At the PET-MAD, on a structure that it relaxed and DFT didn't level, molybdenum diarsenide (010) (Cmc2$_1$, orthorhombic) shows a C adsorption energy from a machine-learned potential (structure relaxed with the same potential) of 2.78 eV, an O adsorption energy from a machine-learned potential (structure relaxed with the same potential) of 0.69 eV and a carbon adsorption energy minus oxygen adsorption energy with structures relaxed and evaluated by a machine-learning potential of 2.09 eV. At the PET-MAD, on a structure that it relaxed and DFT didn't level, the (10-10) surface of Mo2GaC MAX phase (P63/mmc) shows a C adsorption energy from a machine-learned potential (structure relaxed with the same potential) of 2.02 eV.